Simulation summary

According to r2SCAN, InZnON (Pca21) has a distance to the next valence band of 0.00 eV.
At the PBEsol level, Cu8CaBaP4 (C2/m) shows a formation energy of -0.41 eV/atom.
At the r2SCAN+U shifted to the HSE06 gap level, Mn2ErO5 (Pbam) (remark: 4f levels left out) shows an onset of direct absorption at 1 per μm of 3.40 eV, a calculated onset above band gap of 0.34 eV, an onset of direct absorption at 10 per μm of 3.72 eV, a direct absorption at 589 nm of 0.00 per μm and an efficiency of an ideal solar cell 0.5 μm thick by direct absorption of 2.1 %.
At the r2SCAN+U+rVV10 shifted to the HSE06 gap level, C4H20Cl4CoN2O4 (P-1) shows a refractive index at 589 nm (at 28° from b) of 1.61, a refractive index at 589 nm (at 26° from c) of 1.63 and a refractive index at 589 nm (at 37° from a) of 1.65.
At the r2SCAN+rVV10 shifted to the HSE06 gap level, Cd6Ba11Sb12 (C2/m) shows a refractive index at long wavelengths of 3.38, an electronic permittivity of 11.4, a refractive index at 589 nm of 4.14, a birefringence at long wavelengths of 0.213, a birefringence at 589 nm of 0.169 and an onset of direct absorption at 1 per μm of 1.01 eV.
At the r2SCAN level, CsPdRu2O8 (C2/m) shows a field gradient Vzz (Cs) of -10.7 ×10²¹ V/m², a field gradient's asymmetry (Cs) of 0.51, a quadrupole coupling size (Cs) of 0.888 MHz, a highest NQR line (Cs) of 0.185 MHz, a field gradient Vzz (Ru) of 5.66 ×10²¹ V/m² and a field gradient's asymmetry (Ru) of 0.65.
At the r2SCAN + spin-orbit coupling level, holes in the valence band of AlCdCuTe3 (Cm) (remark: The undoped crystal's own electrons and holes change the coefficient by 10 μV/K or more up to 10¹⁸ per cm³ at 900 K, and the second set's often at heavier doping and lower temperature too. Those values hang on the gap, and on giving electrons and holes the same relaxation time. r2SCAN usually makes a gap too narrow. HSE06 gives these bands a gap of 1.36 eV) shows a Seebeck coefficient at 600 K (doping 1e+18 per cm³) of 557 μV/K, a Seebeck coefficient at 600 K (doping 1e+19 per cm³) of 362 μV/K, a Seebeck coefficient at 600 K (doping 1e+20 per cm³) of 188 μV/K and a Seebeck coefficient at 600 K (doping 1e+21 per cm³) of 59 μV/K.
According to r2SCAN+rVV10, C14H12N4O3 (P-1) has an elastic constant (C11) of 33.9 GPa, an elastic constant (C12) of 6.7 GPa, an elastic constant (C13) of 8.1 GPa, an elastic constant (C22) of 18.0 GPa, an elastic constant (C23) of 13.0 GPa and an elastic constant (C33) of 30.3 GPa.